DFT results

DFT-r2SCAN predicts that BaSe₂O₅ (P2₁/c) has a mean Bader charge on barium atoms of 1.71 e, a mean Bader charge on selenium atoms of 2.03 e and a mean Bader charge on oxygen atoms of -1.15 e.
r2SCAN+rVV10 predicts that C₃H₄BrCdN₃S (P2₁/c) has a mean Bader charge on cadmium atoms of 1.14 e, a mean Bader charge on carbon atoms of 0.75 e, a mean Bader charge on nitrogen atoms of -0.99 e, a mean Bader charge on hydrogen atoms of 0.10 e, a mean Bader charge on sulfur atoms of -0.19 e and a mean Bader charge on bromine atoms of -0.63 e.
DFT-r2SCAN gives Pd₉Fe₂Te (P4/mmm) a mean Bader charge on iron atoms of 0.86 e, a mean Bader charge on palladium atoms of -0.22 e and a mean Bader charge on tellurium atoms of 0.27 e.
r2SCAN+rVV10 gives (NH4)2SrFe(CN)6 (P21/c) a mean Bader charge on strontium atoms of 1.69 e, a mean Bader charge on iron atoms of 1.04 e, a mean Bader charge on carbon atoms of 0.85 e, a mean Bader charge on nitrogen atoms of -1.48 e and a mean Bader charge on hydrogen atoms of 0.50 e.
DFT-r2SCAN gives CaCN₂ (P2₁/c) a mean Bader charge on calcium atoms of 1.60 e, a mean Bader charge on carbon atoms of 1.71 e and a mean Bader charge on nitrogen atoms of -1.66 e.
DFT-r2SCAN predicts that SnNi₆La₁₂ (Im3̄) has a mean Bader charge on lanthanum atoms of 0.90 e, a mean Bader charge on nickel atoms of -1.39 e and a mean Bader charge on tin atoms of -1.94 e.
DFT-r2SCAN predicts that AlSc₂Na₃O₆ (C2/m) has a mean Bader charge on sodium atoms of 0.86 e, a mean Bader charge on scandium atoms of 2.05 e, a mean Bader charge on aluminum atoms of 2.57 e and a mean Bader charge on oxygen atoms of -1.54 e.
r2SCAN+rVV10 gives Ba6Te3Se2S (C2/m) a mean Bader charge on barium atoms of 1.43 e, a mean Bader charge on tellurium atoms of -1.40 e, a mean Bader charge on selenium atoms of -1.45 e and a mean Bader charge on sulfur atoms of -1.49 e.
r2SCAN+rVV10 gives Ag₂KSbSe₄ (I4̄2m) a mean Bader charge on potassium atoms of 0.83 e, a mean Bader charge on silver atoms of 0.35 e, a mean Bader charge on antimony atoms of 1.19 e and a mean Bader charge on selenium atoms of -0.68 e.
DFT-r2SCAN predicts that Rb₂PbSe₂O₆ (R3̄m) has a mean Bader charge on rubidium atoms of 0.88 e, a mean Bader charge on lead atoms of 1.43 e, a mean Bader charge on selenium atoms of 1.94 e and a mean Bader charge on oxygen atoms of -1.18 e.
DFT-r2SCAN predicts that RhSrLiH₆ (F4̄3m) has a mean Bader charge on lithium atoms of 0.92 e, a mean Bader charge on strontium atoms of 1.53 e, a mean Bader charge on rhodium atoms of -0.01 e and a mean Bader charge on hydrogen atoms of -0.41 e.
DFT-r2SCAN gives Al₂ZnMgY₄ (R3̄m) a mean Bader charge on yttrium atoms of 1.33 e, a mean Bader charge on magnesium atoms of 0.82 e, a mean Bader charge on zinc atoms of -1.37 e and a mean Bader charge on aluminum atoms of -2.38 e.
DFT-r2SCAN gives SnCaO₃ (Pnma) a mean Bader charge on calcium atoms of 1.60 e, a mean Bader charge on tin atoms of 2.57 e and a mean Bader charge on oxygen atoms of -1.39 e.
DFT-r2SCAN predicts that Sc₄Nb₂C₃Bi₃ (C2/c) has a mean Bader charge on scandium atoms of 1.58 e, a mean Bader charge on niobium atoms of 1.29 e, a mean Bader charge on carbon atoms of -2.11 e and a mean Bader charge on bismuth atoms of -0.85 e.
r2SCAN+rVV10 predicts that AgGaSnSe4 (I-4) has a mean Bader charge on silver atoms of 0.30 e, a mean Bader charge on gallium atoms of 1.06 e, a mean Bader charge on tin atoms of 1.26 e and a mean Bader charge on selenium atoms of -0.66 e.
DFT-r2SCAN gives Sc2Pt2Ga (Immm) a mean Bader charge on scandium atoms of 1.65 e, a mean Bader charge on platinum atoms of -1.69 e and a mean Bader charge on gallium atoms of 0.09 e.